First-principles data

* triclinic Ca2Bi2(PO4)3Cl (P1): r²SCAN+rVV10 mean voltage with Li down to 1.5 V 2.68 V, capacity for Li down to 1.5 V 196 mAh/g, change of volume with Li down to 1.5 V 17 %, share of the capacity that fully reducing Bi could supply 100 %